[r²SCAN] TiPdAg (space group P4/nmm): absorption of a small sphere in water (400 to 700 nm) = 18 μm²/μm³, absorption of a small sphere in water (700 to 1350 nm) = 4.3 μm²/μm³
[r²SCAN] Hf2MoCo (space group P4/mmm): absorption of a small sphere in water (400 to 700 nm) = 13 μm²/μm³, absorption of a small sphere in water (700 to 1350 nm) = 5.3 μm²/μm³
[r²SCAN] Mg8RuAg2 (space group Immm): absorption of a small sphere in water (400 to 700 nm) = 15 μm²/μm³, absorption of a small sphere in water (700 to 1350 nm) = 4.6 μm²/μm³
[r²SCAN] Cu2AuGa (space group Pmmn): absorption of a small sphere in water (400 to 700 nm) = 22 μm²/μm³, absorption of a small sphere in water (700 to 1350 nm) = 2.4 μm²/μm³
[r²SCAN] Y3RhPt2In3 (space group P-62m): absorption of a small sphere in water (400 to 700 nm) = 16 μm²/μm³, absorption of a small sphere in water (700 to 1350 nm) = 8.0 μm²/μm³
[r²SCAN] MgTiRhIn (space group P4mm): absorption of a small sphere in water (400 to 700 nm) = 9.7 μm²/μm³, absorption of a small sphere in water (700 to 1350 nm) = 4.2 μm²/μm³
[r²SCAN] SrNiIr2Ga4 (space group R-3m): absorption of a small sphere in water (400 to 700 nm) = 21 μm²/μm³, absorption of a small sphere in water (700 to 1350 nm) = 5.1 μm²/μm³
[r²SCAN] ScCuAl4 (space group Cmcm): absorption of a small sphere in water (400 to 700 nm) = 9.3 μm²/μm³, absorption of a small sphere in water (700 to 1350 nm) = 3.7 μm²/μm³
[r²SCAN] SrMg4Ga2 (space group Cmmm): absorption of a small sphere in water (400 to 700 nm) = 15 μm²/μm³, absorption of a small sphere in water (700 to 1350 nm) = 5.1 μm²/μm³
[r²SCAN] BaAgGa2 (space group R-3m): absorption of a small sphere in water (400 to 700 nm) = 19 μm²/μm³, absorption of a small sphere in water (700 to 1350 nm) = 8.6 μm²/μm³
[r²SCAN] Sr3Pt4As4 (space group Immm): absorption of a small sphere in water (400 to 700 nm) = 24 μm²/μm³, absorption of a small sphere in water (700 to 1350 nm) = 7.3 μm²/μm³
[r²SCAN] Li2SrAg2Sb2 (space group R-3m): absorption of a small sphere in water (400 to 700 nm) = 11 μm²/μm³, absorption of a small sphere in water (700 to 1350 nm) = 0.85 μm²/μm³
[r²SCAN+rVV10] CsGa2Bi2 (space group I4/mmm): absorption of a small sphere in water (400 to 700 nm) = 13 μm²/μm³, absorption of a small sphere in water (700 to 1350 nm) = 6.3 μm²/μm³
[r²SCAN] Li4CdAl3 (space group P-4m2): absorption of a small sphere in water (400 to 700 nm) = 7.9 μm²/μm³, absorption of a small sphere in water (700 to 1350 nm) = 9.1 μm²/μm³
[r²SCAN] WPd12Zn3 (space group P4/mmm): absorption of a small sphere in water (400 to 700 nm) = 13 μm²/μm³, absorption of a small sphere in water (700 to 1350 nm) = 3.3 μm²/μm³
[r²SCAN] Lu4AsS3 (space group I4/mmm): absorption of a small sphere in water (400 to 700 nm) = 41 μm²/μm³, absorption of a small sphere in water (700 to 1350 nm) = 5.0 μm²/μm³